First-principles data

According to ab initio molecular dynamics (r2SCAN+rVV10, at a learned potential's melting point), CaAg<sub>2</sub> in No. 74 (temperature: melting, phases: both) has a heat of fusion by ab initio dynamics of 30.3 kJ/mol, a change of volume on melting of 2.0 %, a density of the melt at the calculated melting point, by ab initio dynamics of 5.82 g/cm³, a mean diffusion coefficient of the melt's atoms at the calculated melting point, by ab initio dynamics of 0.8 10⁻⁵ cm²/s, a density of states at the Fermi level of the melt at the calculated melting point, by ab initio dynamics of 0.43 per eV and atom and a volume of the crystal at the calculated melting point, by ab initio dynamics of 23.84 Å³ per atom.
At the r²SCAN level, YSi<sub>3</sub>N<sub>5</sub> in No. 19 shows an isochoric heat capacity (50 K) of 13.5 J/(mol K), an isochoric heat capacity (100 K) of 42.3 J/(mol K), an isochoric heat capacity (200 K) of 94.5 J/(mol K), an isochoric heat capacity (298 K) of 133.2 J/(mol K), an isochoric heat capacity (600 K) of 189.9 J/(mol K) and an isochoric heat capacity (1000 K) of 210.6 J/(mol K).
At the PBEsol+DMFT level, 1T-PdSe2 in P-3m1 (+1.5% shear strain between [0001] and [1-100]) shows an electronic heat capacity coefficient γ of 3.111 mJ/(mol K²).
At the PET-OMAD-S (machine-learned potential) level, AuAg in No. 187 shows an entropy at 298.15 K of 89.04 J/(mol K).
According to r²SCAN, Cu<sub>5</sub>Zn<sub>7</sub>Ga in No. 44 has an energy above hull of 82 meV/atom, a cohesive energy of 2.55 eV/atom, a states at Fermi level of 0.18 per eV per atom, an unenhanced Sommerfeld coefficient of 5.5 mJ/(mol K²) and a density of 7.89 g/cm³.
At the r²SCAN level, K2Na4Be2O5 in P42/mnm shows an isochoric heat capacity (50 K) of 42 J/(mol K), an isochoric heat capacity (100 K) of 124 J/(mol K), an isochoric heat capacity (200 K) of 213 J/(mol K), an isochoric heat capacity (298 K) of 254 J/(mol K), an isochoric heat capacity (600 K) of 300 J/(mol K) and an isochoric heat capacity (1000 K) of 315 J/(mol K).
According to r²SCAN, Zr<sub>2</sub>NiAl<sub>5</sub> in No. 55 has an energy above hull of 75 meV/atom, a cohesive energy of 4.81 eV/atom, a states at Fermi level of 0.33 per eV per atom, an unenhanced Sommerfeld coefficient of 6.16 mJ/(mol K²) and a density of 4.78 g/cm³.
At the r²SCAN level, FeB-type YNi in Pnma shows an isochoric heat capacity (50 K) of 19.2 J/(mol K), an isochoric heat capacity (100 K) of 37.6 J/(mol K), an isochoric heat capacity (200 K) of 46.2 J/(mol K), an isochoric heat capacity (298 K) of 48.2 J/(mol K), an isochoric heat capacity (600 K) of 49.4 J/(mol K) and an isochoric heat capacity (1000 K) of 49.8 J/(mol K).
At the r²SCAN level, amorphous Ni50B30W20 (remark: a learned potential made the glass) shows a vibrational entropy at 300 K of 2.98 k_B per atom and a zero-point energy of 52.8 meV/atom.
According to r²SCAN, CoNiSb in No. 129 has an energy above hull of 220 meV/atom, a cohesive energy of 3.92 eV/atom, a states at Fermi level of 1.01 per eV per atom, an unenhanced Sommerfeld coefficient of 7.14 mJ/(mol K²), a density of 8.67 g/cm³ and a formation energy with spin-orbit coupling of 0.053 eV/atom.
According to r²SCAN, LiRuSn4 in I4/mcm has an energy above hull of 0.0 meV/atom, a cohesive energy of 3.71 eV/atom, a states at Fermi level of 0.37 per eV per atom, an unenhanced Sommerfeld coefficient of 5.28 mJ/(mol K²), a density of 7.80 g/cm³ and a formation energy with spin-orbit coupling of -0.222 eV/atom.
According to PBEsol+DMFT, Ir2Ni in Immm has an electronic heat capacity coefficient γ of 8.277 mJ/(mol K²).
At the r²SCAN level, Nb5Ge3B in P63/mcm shows an isochoric heat capacity (50 K) of 37.8 J/(mol K), an isochoric heat capacity (100 K) of 113.4 J/(mol K), an isochoric heat capacity (200 K) of 178.2 J/(mol K), an isochoric heat capacity (298 K) of 199.8 J/(mol K), an isochoric heat capacity (600 K) of 217.8 J/(mol K) and an isochoric heat capacity (1000 K) of 222.3 J/(mol K).
At the PBEsol+DMFT level, Y<sub>2</sub>ZnNiB<sub>2</sub>N<sub>2</sub> in No. 115 shows an electronic heat capacity coefficient γ of 7.120 mJ/(mol K²).
According to r²SCAN, VNi<sub>4</sub>Pd in No. 216 has an energy above hull of 75 meV/atom, a cohesive energy of 4.65 eV/atom, a states at Fermi level of 0.57 per eV per atom, an unenhanced Sommerfeld coefficient of 8.10 mJ/(mol K²) and a density of 9.32 g/cm³.
At the r²SCAN level, calcio-olivine (C2S) (Ca2SiO4) shows a vibrational entropy (50 K) of 4.9 J/(mol K), a vibrational entropy (100 K) of 23.8 J/(mol K), a vibrational entropy (200 K) of 74.2 J/(mol K), a vibrational entropy (298 K) of 119.0 J/(mol K), a vibrational entropy (600 K) of 219.1 J/(mol K) and a vibrational entropy (1000 K) of 302.4 J/(mol K). As measured, it has a standard entropy of 28.8 cal/(mol K) (olivine, 298 K).
At the PBEsol+DMFT at 600 K with a fixed double counting level, Ti<sub>3</sub>ZnN in No. 63 shows a magnetic ions' share of the states at the poorer edge of the gap by DMFT, taken as 0 if there is no gap or a wide band sets it of 0.00 % and an electronic heat capacity coefficient by DMFT of 11.0 mJ/(mol K²).
According to r²SCAN, LaPd2P2 in I4/mmm has an energy above hull of 17 meV/atom, a cohesive energy of 4.87 eV/atom, a states at Fermi level of 0.29 per eV per atom, an unenhanced Sommerfeld coefficient of 3.40 mJ/(mol K²) and a density of 7.79 g/cm³.
At the PBEsol+DMFT level, Y<sub>3</sub>IrNi<sub>2</sub>Al<sub>3</sub> in No. 189 shows an electronic heat capacity coefficient γ of 15.300 mJ/(mol K²).
At the r²SCAN level, Ni<sub>5</sub>AlSe<sub>8</sub> in No. 216 shows an energy above hull of 41 meV/atom, a cohesive energy of 3.80 eV/atom, a states at Fermi level of 0.35 per eV per atom, an unenhanced Sommerfeld coefficient of 11.6 mJ/(mol K²) and a density of 6.01 g/cm³.
At the r²SCAN level, LaRu2Ge2 in I4/mmm shows a specific heat at 300 K of 0.246 J/(g K) and an electrons part of heat capacity of 1.5 J/(mol K).
At the r2SCAN+U level, NiAu<sub>2</sub>F<sub>8</sub> in No. 14 shows an isochoric heat capacity (50 K) of 59 J/(mol K), an isochoric heat capacity (100 K) of 121 J/(mol K), an isochoric heat capacity (200 K) of 192 J/(mol K), an isochoric heat capacity (298 K) of 228 J/(mol K), an isochoric heat capacity (600 K) of 261 J/(mol K) and an isochoric heat capacity (1000 K) of 270 J/(mol K).
According to r²SCAN, Cu<sub>2</sub>Au<sub>12</sub>Zn<sub>5</sub> in No. 12 has an energy above hull of 47 meV/atom, a cohesive energy of 3.07 eV/atom, a states at Fermi level of 0.29 per eV per atom, an unenhanced Sommerfeld coefficient of 13.1 mJ/(mol K²), a density of 14.83 g/cm³ and a formation energy with spin-orbit coupling of -0.117 eV/atom.
According to r2SCAN+rVV10, ordered La<sub>4</sub>Sb<sub>1.5</sub>P<sub>1.5</sub> in No. 5 has an energy above hull of 61 meV/atom, a cohesive energy of 5.19 eV/atom, a states at Fermi level of 0.83 per eV per atom, an unenhanced Sommerfeld coefficient of 13.79 mJ/(mol K²), a density of 6.37 g/cm³ and a formation energy with spin-orbit coupling of -1.418 eV/atom.